Computed values

orthorhombic InBa2SbTe5 [Cmc21], H in an interstitial position | the study of a defect (r²SCAN+rVV10, against HSE06's band edges) | defect formation energy at mid-gap under the most favorable growth conditions 1.46 eV | E_f(H_i⁺, EF = E_VBM) 0.87 eV